Calculated properties

ZrSe3 in P21/m, #11 / LAK / heat of formation: -1.17 eV atom⁻¹
NiGdBr in P-3m1, #164 / r2SCAN+rVV10 / heat of formation: -1.16 eV atom⁻¹
Ba3ZnB5O14P in Pmn21, #31 / DFT-r2SCAN / heat of formation: -2.83 eV atom⁻¹
YZrZn2 in P4/mmm / DFT-r2SCAN / heat of formation: -0.32 eV atom⁻¹